Calculations on (NH4)2CrCl5·H2O (space group Pnma) with r2SCAN+U+rVV10 yield a nearest-neighbour bond length d(H–O) of 0.98 Å, a nearest-neighbour bond length d(N–H) of 1.03 Å, a nearest-neighbour bond length d(Cr–O) of 2.03 Å, a nearest-neighbour bond length d(H–Cl) of 2.19 Å and a nearest-neighbour bond length d(Cr–Cl) of 2.33 Å.
Calculations on Sr4ZnGa3 (space group Imm2) with r2SCAN yield a smallest gallium–gallium separation d$_{min}$ of 2.65 Å, a nearest-neighbour bond length d(Zn–Ga) of 2.68 Å, a nearest-neighbour bond length d(Sr–Zn) of 3.24 Å and a nearest-neighbour bond length d(Sr–Ga) of 3.28 Å.
With r2SCAN, we obtain for D019 Ni$_{3}$Sn a smallest nickel–nickel separation d$_{min}$ of 2.51 Å and a nearest-neighbour bond length d(Ni–Sn) of 2.62 Å.
With r2SCAN+U+rVV10, we obtain for Cl$_{4}$CrCs$_{2}$F$_{2}$ (space group C2/m, monoclinic) a nearest-neighbour bond length d(Cr–F) of 1.80 Å, a nearest-neighbour bond length d(Cr–Cl) of 2.32 Å and a nearest-neighbour bond length d(Cs–F) of 3.06 Å.
With r2SCAN+rVV10, we obtain for K$_{3}$NaNp$_{3}$Se$_{8}$ (space group R$\bar{3}$m, rhombohedral) a nearest-neighbour bond length d(Np–Se) of 2.81 Å, a nearest-neighbour bond length d(Na–Se) of 2.99 Å and a nearest-neighbour bond length d(K–Se) of 3.24 Å.
With r2SCAN, we obtain for PdRh$_{2}$V (space group P4/mmm, tetragonal) a nearest-neighbour bond length d(Rh–Pd) of 2.67 Å and a nearest-neighbour bond length d(V–Rh) of 2.67 Å.
With r2SCAN, we obtain for HfInNb$_{4}$ (space group Cmmm, orthorhombic) a smallest niobium–niobium separation d$_{min}$ of 2.73 Å, a nearest-neighbour bond length d(Hf–Nb) of 2.99 Å and a nearest-neighbour bond length d(Nb–In) of 3.03 Å.
With r2SCAN, we obtain for O$_{12}$PbSc$_{2}$Se$_{4}$ (space group P1, triclinic) a nearest-neighbour bond length d(Se–O) of 1.68 Å, a nearest-neighbour bond length d(Sc–O) of 2.05 Å and a nearest-neighbour bond length d(Pb–O) of 2.52 Å.
With r2SCAN+rVV10, we obtain for I$_{6}$Pu$_{2}$Y (space group C2/m, monoclinic) a nearest-neighbour bond length d(Y–I) of 3.04 Å and a nearest-neighbour bond length d(Pu–I) of 3.16 Å.
Calculations on Ga$_{2}$Mn$_{2}$Si (space group P$\bar{3}$m1, trigonal) with r2SCAN yield a nearest-neighbour bond length d(Mn–Si) of 2.41 Å and a nearest-neighbour bond length d(Mn–Ga) of 2.51 Å.
Calculations on Br$_{8}$CrCsGe$_{2}$ (space group P$\bar{3}$, trigonal) with r2SCAN+U+rVV10 yield a nearest-neighbour bond length d(Ge–Br) of 2.43 Å, a nearest-neighbour bond length d(Cr–Br) of 2.52 Å and a nearest-neighbour bond length d(Cs–Br) of 3.65 Å.
Calculations on K$_{2}$NaZn$_{2}$H$_{5}$C$_{4}$O$_{14}$ (space group P2$_{1}$/c, monoclinic) with r2SCAN+rVV10 yield a nearest-neighbour bond length d(H–O) of 0.99 Å, a nearest-neighbour bond length d(C–O) of 1.27 Å, a nearest-neighbour bond length d(Zn–O) of 2.00 Å, a nearest-neighbour bond length d(Na–O) of 2.28 Å and a nearest-neighbour bond length d(K–O) of 2.67 Å.
With r2SCAN+rVV10, we obtain for Tl2PdI2Cl4 (space group C2/m) a nearest-neighbour bond length d(Pd–Cl) of 2.31 Å, a smallest iodine–iodine separation d$_{min}$ of 2.84 Å and a nearest-neighbour bond length d(Tl–Cl) of 3.22 Å.
Calculations on Ag$_{2}$Au$_{5}$Ga (space group Pbam, orthorhombic) with r2SCAN yield a nearest-neighbour bond length d(Au–Ga) of 2.68 Å and a nearest-neighbour bond length d(Ag–Au) of 2.82 Å.
With r2SCAN+rVV10, we obtain for Ba$_{3}$GeSe$_{4}$ (space group Pm, monoclinic) a nearest-neighbour bond length d(Ge–Se) of 2.58 Å and a nearest-neighbour bond length d(Ba–Se) of 3.09 Å.
With r2SCAN, we obtain for Ge$_{3}$Li$_{2}$Sm$_{2}$ (space group Cmcm, orthorhombic) a smallest germanium–germanium separation d$_{min}$ of 2.47 Å, a nearest-neighbour bond length d(Li–Ge) of 2.55 Å and a nearest-neighbour bond length d(Sm–Ge) of 3.08 Å.